Crystal & Symmetry & Method & V/N [Å³ per atom] \\
\hline
GaZnNi$_{2}$ & Fm$\bar{3}$m & r²SCAN & 12 \\
InHgPdPt & Pmmm & r²SCAN & 18 \\
AlRuZr & Cmcm & MACE-MPA-0 (machine-learned potential) & 17 \\
Zn$_{5}$Ag$_{6}$Mg & Cmmm & r²SCAN & 16 \\
Y$_{2}$SrH$_{8}$ & P4/mmm & r²SCAN & 15 \\
PdCa$_{2}$O$_{4}$ & Cmmm & LDA & 14 \\
Cs2KAu3Br6 & C2/m & GGA-PBEsol & 51 \\
Ba$_{7}$H$_{12}$I$_{2}$ & P$\bar{6}$ & r²SCAN & 21 \\